Simulation summary

Task: estimate the r2SCAN meta-GGA result for hafnium nickel silicide (Hf₄Ni₄Si₇) (I4/mmm).
Answer: hafnium 5d density of states at the Fermi energy per eV per hafnium atom 0.65, nickel 3d density of states at the Fermi energy per eV per nickel atom 0.44 and silicon 3p density of states at the Fermi energy per eV per silicon atom 0.17